DFT results

| crystal | symmetry | theory | result |
|---|---|---|---|
| Li2Be(CN2)2 | P4_2/mcm, tetragonal | HSE | unit cell volume (Z = 2) 225.4 Å³ |
| K2ZnGeS4 | I-4, tetragonal | r2SCAN+rVV10 | unit cell volume (16 atoms) 392.3 Å³ |
| B2 PdMg | - | GGA-PBE | unit cell volume (Z = 1) 33.16 Å³ |
| Li2AlH5 | P4/mmm, tetragonal | r2SCAN+SOC | unit cell volume 80.91 Å³; number of atoms in the cell 8 |
| Sr2CuO4 | I4/mmm | DFT-LDA | unit cell volume (Z = 2) 174.0 Å³ |
| As3AlN3Sb | Cm, monoclinic | r²SCAN | unit cell volume (16 atoms) 270.4 Å³ |
| Sr2CdO3 | Immm, orthorhombic | r²SCAN | unit cell volume (Z = 2) 188.0 Å³; volume per atom 15.67 Å³ |
| CdZn4Te5 | P3m1, trigonal | r2SCAN+rVV10 | unit cell volume 587.3 Å³; number of formula units Z 2; volume per atom 29.36 Å³ |